First-principles data

Q: What does r2SCAN meta-GGA give for Sr₂YScAg₄Zn₄ (C2/m)?
A: The shortest distance from Ag to its first shell of neighbours is 2.588 Å and the longest distance from Ag to its first shell of neighbours is 3.065 Å.